At the HSE06 level, ZnAl2O4 spinel [Fd-3m] shows a total spin moment of 0.00 μB/formula unit.